Calculated properties

Q: What does PBEsol+DMFT give for the (001) surface of V6W5Mo (space group Immm) (6.4 Å film)?
A: The electronic heat capacity coefficient γ is 37.58 mJ/(mol K²).

Q: What does r2SCAN give for Sn$_3$AlIr$_4$La$_2$ (space group P$\bar{4}$m2)?
A: The energy above hull is 89 meV/atom, the cohesive energy is 5.70 eV/atom, the states at Fermi level is 0.67 per eV per atom, the unenhanced Sommerfeld coefficient is 15.8 mJ/(mol K²), the density is 11.18 g/cm³ and the formation energy with spin-orbit coupling is -0.713 eV/atom.

Task: estimate the r2SCAN result for Cu$_4$La$_3$Si$_4$ (space group Immm).
Answer: energy above hull 0.0 meV/atom, cohesive energy 4.84 eV/atom, states at Fermi level 0.39 per eV per atom, unenhanced Sommerfeld coefficient 10.2 mJ/(mol K²) and density 6.09 g/cm³

Q: What does PBEsol+DMFT give for Ni5Ag3 (space group Cmmm) (on the lattice of Pd5Ag3)?
A: The electronic heat capacity coefficient γ is 251.60 mJ/(mol K²).

Q: What does r2SCAN+rVV10 give for Sn2Se3 (space group Cc)?
A: The vibrational entropy (50 K) is 48.0 J/(mol K), the vibrational entropy (100 K) is 102.5 J/(mol K), the vibrational entropy (200 K) is 176.5 J/(mol K), the vibrational entropy (298 K) is 224.0 J/(mol K), the vibrational entropy (600 K) is 309.5 J/(mol K) and the vibrational entropy (1000 K) is 372.5 J/(mol K).

Task: estimate the r2SCAN+rVV10 result for MgSO$_3$·6H$_2$O (space group R3).
Answer: isochoric heat capacity (50 K) 48 J/(mol K), isochoric heat capacity (100 K) 113 J/(mol K), isochoric heat capacity (200 K) 207 J/(mol K), isochoric heat capacity (298 K) 276 J/(mol K), isochoric heat capacity (600 K) 386 J/(mol K) and isochoric heat capacity (1000 K) 453 J/(mol K)

Task: estimate the r2SCAN+rVV10 result for Th$_3$BSe$_2$ (space group C2/m).
Answer: energy above hull 0.0 meV/atom, cohesive energy 6.49 eV/atom, states at Fermi level 0.38 per eV per atom, unenhanced Sommerfeld coefficient 5.40 mJ/(mol K²), density 9.55 g/cm³ and formation energy with spin-orbit coupling -1.361 eV/atom

Q: What does r2SCAN+rVV10 give for GaGeSb (space group P$\bar{3}$m1)?
A: The energy above hull is 83 meV/atom, the cohesive energy is 3.35 eV/atom, the states at Fermi level is 0.05 per eV per atom, the unenhanced Sommerfeld coefficient is 0.39 mJ/(mol K²), the density is 5.49 g/cm³ and the formation energy with spin-orbit coupling is -0.054 eV/atom.